First-principles data

We ran r²SCAN+U on triclinic Mn$_4$MgSi$_8$O$_{22}$ (#1) and found that its heat of formation is -2.81 eV per atom.

We ran r²SCAN+rVV10 on HgVSe2 (P63/mmc) and found that its heat of formation is -0.62 eV per atom.

When monoclinic Al$_4$N$_3$P (#8) is calculated with LAK (remark: doubtful: it includes the strain energy of another functional's geometry), the heat of formation is -1.08 eV per atom.

When Hf2WO7 (P21) is calculated with r²SCAN+rVV10, the heat of formation is -3.22 eV per atom.

When rhombohedral strontium digermanide (SrGe$_2$) (#166) is calculated with r2SCAN meta-GGA, the heat of formation is -0.54 eV per atom.

When tetragonal Sn$_{13}$Ni$_4$Ca$_7$ (#83) is calculated with r2SCAN meta-GGA, the heat of formation is -0.52 eV per atom.

When tetragonal CaCsP (#129) is calculated with r2SCAN meta-GGA, the heat of formation is -0.99 eV per atom.

When trigonal ReLiKF$_6$ (#163) is calculated with r2SCAN meta-GGA, the heat of formation is -2.74 eV per atom.

We ran r2SCAN meta-GGA on MnCo (Pm-3m) and found that its heat of formation is -0.12 eV per atom.

We ran r2SCAN meta-GGA on cinnabar-type mercuric selenide (remark: doubtful: it includes the strain energy of another functional's geometry) and found that its heat of formation is -0.27 eV per atom. Experiment gives HgSe (α, F-43m) a formation enthalpy of -57 kJ/mol (298.15 K, third-law evaluation, uncertainty 20, torsion-effusion vapour pressure).

When a random solid solution of Mo$_{0.25}$Ge$_{0.75}$O$_2$ (#136) is calculated with r²SCAN+U, the heat of formation is -1.92 eV per atom.

We ran vdW-DF2 on rhombohedral Al$_5$In$_2$As$_4$Sb$_3$ (#160) (remark: doubtful: it includes the strain energy of another functional's geometry) and found that its heat of formation is -0.34 eV per atom.

We ran r²SCAN+D3(BJ) on trigonal PtHf$_2$S$_6$ (#164) and found that its heat of formation is -1.43 eV per atom.

When tetragonal ZnCdMg$_2$Se$_4$ (#121) is calculated with r²SCAN+rVV10, the heat of formation is -1.11 eV per atom.

When monoclinic lead sesquioxide (Pb$_2$O$_3$) (#14) is calculated with r2SCAN meta-GGA, the heat of formation is -1.14 eV per atom. In experiments on Pb2O3 (P21/c), the formation enthalpy is -491.7 kJ/mol (298 K).

We ran r²SCAN+rVV10 on trigonal Nb$_2$SSe$_3$ (#156) and found that its heat of formation is -1.03 eV per atom.

When Fe5CoNi4 (P4/m) is calculated with r2SCAN meta-GGA, the heat of formation is -0.08 eV per atom.

We ran r2SCAN meta-GGA on cubic Au$_{12}$Ge (#204) and found that its heat of formation is 0.08 eV per atom.

When antifluorite lithium selenide (#225) is calculated with r2SCAN meta-GGA, the heat of formation is -1.43 eV per atom. Experimentally, it has a formation enthalpy of -419.2 kJ/mol (298.15 K).

When tetragonal ZnPd$_5$Mn$_4$ (#123) is calculated with r2SCAN meta-GGA, the heat of formation is -0.56 eV per atom.

We ran r²SCAN+U on orthorhombic hexavanadium tridecaoxide (V$_6$O$_{13}$) (#69) and found that its heat of formation is -2.39 eV per atom. When V6O13 (C2/m) is measured, the formation enthalpy is -4440.5 kJ/mol (298 K).

We ran DFT (PBEsol) on monoclinic Zn$_2$Cd$_3$MgO$_6$ (#8) and found that its heat of formation is -1.44 eV per atom.

We ran MACE-MPA-0 (machine-learned potential) on orthorhombic BiAu$_3$ (#59) and found that its heat of formation is -0.01 eV per atom.

When orthorhombic Zr$_4$N (#65) is calculated with SCAN+rVV10, the heat of formation is -0.84 eV per atom.

When orthorhombic Zn$_2$Ni$_3$Fe$_3$C$_2$ (#69) is calculated with PET-OMat-S (machine-learned potential), the heat of formation is -0.05 eV per atom.

When Sn3Ge5 (R3m) is calculated with r2SCAN meta-GGA, the heat of formation is 0.09 eV per atom.

We ran HSEsol on monoclinic Be$_2$Ge$_2$Sb$_3$P (#5) and found that its heat of formation is -0.06 eV per atom.

We ran r2SCAN meta-GGA on B33 nickel titanium and found that its heat of formation is -0.40 eV per atom. Experiment gives TiNi (B2, Pm-3m) a formation enthalpy of -67.7 kJ/mol (298.15 K, calorimetry).

When rhombohedral Hg$_3$MgS$_2$Se$_2$ (#166) is calculated with HSE06 hybrid DFT (remark: doubtful: it includes the strain energy of another functional's geometry), the heat of formation is -0.40 eV per atom.

We ran DFT (PBEsol) on trigonal AlGa$_3$SbAs$_3$ (#156) and found that its heat of formation is -0.26 eV per atom.

We ran r2SCAN meta-GGA on VMnFe6 (Pm-3) and found that its heat of formation is 0.04 eV per atom.

When trigonal Zn$_3$Hg$_4$MgTe$_8$ (#156) is calculated with GAM (remark: doubtful: it includes the strain energy of another functional's geometry), the heat of formation is -0.15 eV per atom.